Simulation summary

| Compound | Symmetry | Method | Remark | Result |
|---|---|---|---|---|
| Sr3Ta2O8 | R-3m | LDA | - | unit cell volume (hexagonal axes) 580.3 Å³; number of formula units Z 3; volume per atom 14.88 Å³ |
| BaNd2Ti3O10 | P21/m | r²SCAN0 | it relaxed far from the starting structure | unit cell volume 827.5 Å³; number of atoms in the cell 64; volume per atom 12.93 Å³ |
| rock-salt InSe | Fm-3m | AM05 | - | unit cell volume 198.1 Å³; number of atoms in the cell 8 |
| monoclinic FePS | P2₁/c | PBEsol | - | unit cell volume (Z = 4) 151.8 Å³ |
| tetragonal IrCo₃Nb₄ | I4/mmm | r2SCAN | - | unit cell volume (Z = 2) 231.2 Å³; volume per atom 14.45 Å³ |
| cubic PtBaGe | P2₁3 | PBE | - | unit cell volume 321.2 Å³; number of atoms in the cell 12; volume per atom 26.77 Å³ |
| hexagonal Fe₂B₃ | P6₃/mmc | r2SCAN | - | unit cell volume (10 atoms) 77.40 Å³; volume per atom 7.740 Å³ |
| 1T-HfSe₂ | P3̄m1 | HSE06+D3 | - | unit cell volume 76.53 Å³; number of formula units Z 1 |
| orthorhombic FeCsO₂ | Ima2 | r²SCANh | - | unit cell volume (Z = 4) 294.2 Å³; volume per atom 18.39 Å³ |
| rhombohedral BiRbO₂ | R3̄m | r2SCAN | - | unit cell volume (hexagonal axes) 223.0 Å³; number of formula units Z 3; volume per atom 18.58 Å³ |
| orthorhombic CoV₅ | Cmmm | r2SCAN | - | unit cell volume (Z = 2) 152.4 Å³; volume per atom 12.70 Å³ |
| tetragonal ErNaO₂ | I4₁/amd | r2SCAN | - | unit cell volume 212.5 Å³; number of atoms in the cell 16 |